First-principles data

According to HSE12s, BaSrSnGe in Amm2 has a min. optical phonon freq. at Γ (imag. as negative) of 66.38 1/cm. According to r²SCAN, Zr4W in I4/m has a min. optical phonon freq. at Γ (imag. as negative) of 77.39 1/cm. At the PET-OMat-S (machine-learned potential) level, HfMnGa in I4mm shows a min. optical phonon freq. at Γ (imag. as negative) of 155.3 1/cm. According to PET-OMat-S (machine-learned potential), ZnNi2Cu3 in P6/mmm has a min. optical phonon freq. at Γ (imag. as negative) of -92.84 1/cm. At the HSE06 level, CaZnGe in P4/nmm shows a min. optical phonon freq. at Γ (imag. as negative) of 72.35 1/cm. According to r²SCAN, Mg3BN3 in P63/mmc has a min. optical phonon freq. at Γ (imag. as negative) of 53.59 1/cm. At the PET-OMat-S (machine-learned potential) level, YScB4 in P6/mmm shows a min. optical phonon freq. at Γ (imag. as negative) of 210.0 1/cm. At the PET-OMAD-S (machine-learned potential) level, MgSiP2O8 in C2/m shows a min. optical phonon freq. at Γ (imag. as negative) of 144.2 1/cm, an average lattice thermal conductivity at 300 K of 8.959 W/mK and an isotopically pure lattice thermal conductivity κ_pure at 300 K, averaged over x, y and z of 9.010 W/mK. According to r²SCAN+D3(BJ), I8BrCl3 in P1 (-2.25% biaxial strain in the (100) plane) has a min. optical phonon freq. at Γ (imag. as negative) of 14.62 1/cm. According to AM05, CrCu3 in Fm-3m (remark: not the ground state) has a min. optical phonon freq. at Γ (imag. as negative) of 169.9 1/cm. At the r²SCAN level, Zr8LiPdAg2 in I4/mmm (+1.5% shear strain between [100] and [001]) shows a min. optical phonon freq. at Γ (imag. as negative) of 31.65 1/cm. According to PET-OMAD-S (machine-learned potential), Hf2Si in I4/mcm (+2.4% biaxial strain in the (001) plane) has a min. optical phonon freq. at Γ (imag. as negative) of 97.46 1/cm. At the LDA level, Pb3SnS4 in R-3m (at 4 GPa) shows a min. optical phonon freq. at Γ (imag. as negative) of 48.84 1/cm. At the MEAM (force field) level, fluorite-type PtAl2 (+1.12% shear strain between [001] and [110]) shows a min. optical phonon freq. at Γ (imag. as negative) of 336.3 1/cm. At the r²SCAN level, Sn2BiSbSe5 in Cm shows a min. optical phonon freq. at Γ (imag. as negative) of -39.57 1/cm. At the CHGNet 0.3.0 (machine-learned potential) level, inverse perovskite Ca3SnO shows a min. optical phonon freq. at Γ (imag. as negative) of -184.8 1/cm. According to HISS, NbCu7 in Fm-3m (remark: doubtful) has a min. optical phonon freq. at Γ (imag. as negative) of 73.41 1/cm. According to PET-OMAD-S+D3(BJ) (machine-learned potential), MgCu2In2S5 in Cm (+3% biaxial strain in the (010) plane) has a min. optical phonon freq. at Γ (imag. as negative) of 44.58 1/cm. According to BEEF-vdW, Sc2PbS4 in R-3m has a min. optical phonon freq. at Γ (imag. as negative) of 15.11 1/cm. At the PBEsol level, Tl2HgTe2 in P21/m shows a min. optical phonon freq. at Γ (imag. as negative) of 10.51 1/cm. At the PBEsol level, CaTaNbO6 in Cm shows a min. optical phonon freq. at Γ (imag. as negative) of 126.5 1/cm, a direction-averaged optical dielectric constant of 4.146 and a long-wavelength refractive index n∞ averaged over polarisation directions of 2.036. At the r²SCAN level, AgNi5 in Pmmm (on the lattice of AgCu5) shows a min. optical phonon freq. at Γ (imag. as negative) of 85.96 1/cm. At the SevenNet-l3i5 (machine-learned potential) level, VAl2 in P6/mmm shows a min. optical phonon freq. at Γ (imag. as negative) of -85.22 1/cm. According to PBEsol, K2Ca2SbBi in P4mm has a min. optical phonon freq. at Γ (imag. as negative) of 51.69 1/cm, a direction-averaged optical dielectric constant of 6.663 and a long-wavelength refractive index n∞ averaged over polarisation directions of 2.581. According to PBEsol, In3GaAl2N6 in P3m1 (-1.2% biaxial strain in the (0001) plane) has a min. optical phonon freq. at Γ (imag. as negative) of 51.74 1/cm. According to r²SCAN, Ba2InPO6 in Fm-3m has a min. optical phonon freq. at Γ (imag. as negative) of 143.9 1/cm. According to r²SCAN, SrScAgSe3 in Cmcm has a min. optical phonon freq. at Γ (imag. as negative) of 39.08 1/cm, a direction-averaged optical dielectric constant of 7.555 and a long-wavelength refractive index n∞ averaged over polarisation directions of 2.749. According to r²SCAN, Ti2Ag in I4/mmm (+1% uniaxial strain along [100]) has a min. optical phonon freq. at Γ (imag. as negative) of 131.1 1/cm. According to r²SCAN, Ga5PSb4 in R3m has a min. optical phonon freq. at Γ (imag. as negative) of 36.53 1/cm. At the AM05 level, ZnPd2Cu in Fm-3m shows a min. optical phonon freq. at Γ (imag. as negative) of 163.1 1/cm. At the HSE06 level, Ti4WNi3 in P4/mmm shows a min. optical phonon freq. at Γ (imag. as negative) of 64.51 1/cm. At the rev-vdW-DF2 level, α-WCl6 (at 2 GPa) shows a min. optical phonon freq. at Γ (imag. as negative) of 96.25 1/cm.